{"compound": "mercuric cyanamide", "space_group": "P21/c, #14", "system": "pressure: 4 GPa", "method": "r2SCAN+rVV10", "first-shell Hg bond distance (max.) [Å]": 2.096, "volume change [%]": -9.362}